Simulation summary

At the DFT-PBEsol level, V3FeCo4 (I4/mmm) shows a conventional cell volume (16 atoms) of 174.3 Å³ and a volume per atom of 10.89 Å³.
At the DFT-PBE level, BaCaTi2O6 (P4/mmm) shows a conventional cell volume (10 atoms) of 123.2 Å³ and a volume per atom of 12.32 Å³.
At the DFT-PBE level, BaHfS3 (P63/mmc) shows a conventional cell volume of 256.5 Å³ and a number of atoms in the cell of 10.
According to PBEsol+D3(BJ), Ca4CdPb2 (R-3m) has a conventional cell volume (hexagonal axes) of 615.7 Å³ and a number of atoms in the cell of 21.
According to DFT-r2SCAN, K2WO2F4 (C2/m) has a conventional cell volume of 271.8 Å³, a number of atoms in the cell of 18 and a volume per atom of 15.10 Å³.
At the PW91 level, CoAuSi2 (Pmn21) shows a conventional cell volume (8 atoms) of 116.3 Å³ and a volume per atom of 14.54 Å³.
At the optB88-vdW level, LiHSe (Cc) shows a conventional cell volume (Z = 4) of 221.6 Å³.
According to DFT-PBEsol, Na2Nb2SeS5 (Cm) has a conventional cell volume of 392.5 Å³, a number of formula units Z of 2 and a volume per atom of 19.63 Å³.
At the DFT-HSE06 level, Ba7Cu8PtSi16O48 (P1) shows a conventional cell volume of 1114 Å³ and a number of atoms in the cell of 80.
At the PET-OMAD-S (machine-learned potential) level, Zr2TiNb3 (P-6m2) shows a conventional cell volume of 112.3 Å³ and a number of atoms in the cell of 6.
According to DFT-r2SCAN, CsBiF6 (R-3) has a conventional cell volume (hexagonal axes) of 442.3 Å³ and a number of atoms in the cell of 24.
According to r2SCAN+SOC, Au4In7Sb (P-43m) has a conventional cell volume (12 atoms) of 286.5 Å³.
According to rVV10, W2NbS5Te (P3m1) has a conventional cell volume (Z = 1) of 181.4 Å³.
At the DFT-PBE level, Y3Co4 (Amm2) shows a conventional cell volume of 518.8 Å³ and a number of atoms in the cell of 28.
According to HSEsol, TiZnGa (P-6m2) has a conventional cell volume (3 atoms) of 44.15 Å³.
According to DFT-r2SCAN, IrRhAl2 (P4/mmm) has a conventional cell volume (4 atoms) of 53.23 Å³.
At the SevenNet-l3i5 (machine-learned potential) level, La3AlO6 (P3m1) shows a conventional cell volume (10 atoms) of 149.4 Å³.
At the DFT-r2SCAN level, NiHf15O32 (P1) shows a conventional cell volume of 547.7 Å³ and a number of formula units Z of 1.
At the DFT-HSE06 level, CuIn2PSe2 (I-4m2) shows a conventional cell volume of 301.9 Å³ and a number of atoms in the cell of 12.
At the DFT-PBEsol level, Ba2SrRuSe6 (I4/m) shows a conventional cell volume of 555.9 Å³ and a number of formula units Z of 2.
At the DFT-r2SCAN level, Ca4Ir6O19 (I23) shows a conventional cell volume of 747.0 Å³ and a number of atoms in the cell of 58.
At the EAM (force field) level, Ni5Al (Pmmn) shows a conventional cell volume of 139.4 Å³ and a number of formula units Z of 2.
According to DFT-r2SCAN, ZnNi2Si2 (I4/mmm) has a conventional cell volume of 133.3 Å³, a number of formula units Z of 2 and a volume per atom of 13.33 Å³.
At the PET-MAD-S 1.6 (machine-learned potential) level, ZnTe (F-43m) shows a conventional cell volume (Z = 4) of 228.2 Å³.